DFT results

[r2SCAN] Ag₇Al (No. 139), (100)-oriented surface, t_film = 6.1 Å: work function φ = 4.28 eV
[r2SCAN+SOC] ZrTaC2 (P4/nmm), (100) surface, 8.0 Å film: work function φ = 3.42 eV
[r2SCAN] C11b Hf₂Cu, (101)-oriented surface, top layer Cu, then Hf: work function φ = 4.12 eV
[r2SCAN] LaAu₂In₃ (No. 12), (111)-oriented surface: work function φ = 3.72 eV